Simulation summary

Q: What does r2SCAN+rVV10 give for Zr3MnN (space group Cmcm)?
A: The density is 6.64 g/cm³, the energy above competing phases is 33 meV/atom, the cohesive energy is 6.12 eV/atom and the states at Fermi level is 0.71 per eV per atom.

Q: What does r2SCAN give for ScMgRuH6 (space group F-43m, cubic)?
A: The density is 3.98 g/cm³, the energy above competing phases is 47 meV/atom, the cohesive energy is 3.33 eV/atom and the states at Fermi level is 0.32 per eV per atom.

Q: What does PBEsol give for KNbO2 (space group P6_3/mmc, hexagonal)?
A: The bulk modulus is 153 GPa.

Q: What does r2SCAN give for MnPS4 (space group I-4, tetragonal)?
A: The net moment is 0.7 μB per atom.